Simulation summary

half-Heusler PdSbY by HSE06 => HSE06 bulk modulus 96 GPa, G_HSE06 49 GPa, modulus of elasticity (HSE06) 125 GPa